Task: estimate the r²SCAN+rVV10 result for Sr3AuN (space group Pm-3m).
Answer: plasma frequency ωp 3.22 eV, rms band velocity at the Fermi level 4.70 ×10⁵ m/s and resistivity–mean free path product (ρλ) 24.0 ×10⁻¹⁶ Ω m²

Task: estimate the r2SCAN meta-GGA result for Sc3PdGa5 (space group P-62m).
Answer: plasma frequency ωp 2.59 eV, rms band velocity at the Fermi level 4.18 ×10⁵ m/s, resistivity–mean free path product (ρλ) 32.1 ×10⁻¹⁶ Ω m², min. plasma freq. 2.32 eV, maximum Drude plasma frequency 3.07 eV and product of resistivity and electron mean free path along the most favourable axis 22.2 ×10⁻¹⁶ Ω m²

Q: What does r2SCAN meta-GGA give for Sc6Ni2N (space group P21/c)?
A: The plasma frequency ωp is 1.87 eV, the rms band velocity at the Fermi level is 1.47 ×10⁵ m/s, the resistivity–mean free path product (ρλ) is 22.2 ×10⁻¹⁶ Ω m², the min. plasma freq. is 1.53 eV, the maximum Drude plasma frequency is 2.24 eV and the product of resistivity and electron mean free path along the most favourable axis is 15.4 ×10⁻¹⁶ Ω m².

Task: estimate the r2SCAN meta-GGA result for Sc4WRu5 (space group P4/mmm).
Answer: plasma frequency ωp 4.84 eV, rms band velocity at the Fermi level 5.26 ×10⁵ m/s, resistivity–mean free path product (ρλ) 12.5 ×10⁻¹⁶ Ω m², min. plasma freq. 2.76 eV, maximum Drude plasma frequency 5.59 eV and product of resistivity and electron mean free path along the most favourable axis 9.69 ×10⁻¹⁶ Ω m²

Q: What does r2SCAN meta-GGA give for BaZr5N7 (space group Cmcm)?
A: The plasma frequency ωp is 2.30 eV, the rms band velocity at the Fermi level is 4.13 ×10⁵ m/s, the resistivity–mean free path product (ρλ) is 47.8 ×10⁻¹⁶ Ω m², the min. plasma freq. is 0.66 eV, the maximum Drude plasma frequency is 3.55 eV and the product of resistivity and electron mean free path along the most favourable axis is 22.3 ×10⁻¹⁶ Ω m².

Q: What does r2SCAN meta-GGA give for Fe2Ir (space group Cmcm)?
A: The plasma frequency ωp is 5.29 eV, the rms band velocity at the Fermi level is 5.96 ×10⁵ m/s, the resistivity–mean free path product (ρλ) is 12.3 ×10⁻¹⁶ Ω m², the min. plasma freq. is 5.06 eV, the maximum Drude plasma frequency is 5.43 eV and the product of resistivity and electron mean free path along the most favourable axis is 11.4 ×10⁻¹⁶ Ω m².

Q: What does r2SCAN meta-GGA give for CrFe2Zn (space group Cmm2)?
A: The plasma frequency ωp is 4.14 eV, the rms band velocity at the Fermi level is 3.78 ×10⁵ m/s, the resistivity–mean free path product (ρλ) is 12.1 ×10⁻¹⁶ Ω m², the min. plasma freq. is 2.61 eV, the maximum Drude plasma frequency is 4.81 eV and the product of resistivity and electron mean free path along the most favourable axis is 8.88 ×10⁻¹⁶ Ω m².

Task: estimate the r2SCAN meta-GGA result for BaPdPt2In4 (space group R-3m).
Answer: plasma frequency ωp 4.70 eV, rms band velocity at the Fermi level 7.72 ×10⁵ m/s, resistivity–mean free path product (ρλ) 18.9 ×10⁻¹⁶ Ω m², min. plasma freq. 2.31 eV, maximum Drude plasma frequency 5.52 eV and product of resistivity and electron mean free path along the most favourable axis 14.1 ×10⁻¹⁶ Ω m²